Crystal; Symmetry; System; Theory; E_sol(Al_Cu) [eV]; Cu-site substitutional solution enthalpy of Al at solute saturation [eV]; ΔV per Al-for-Cu substitution [Å^3]
rhombohedral Cu6Li; R-3; single aluminum impurity atom; r2SCAN meta-GGA; -0.72; 0.17; 2.8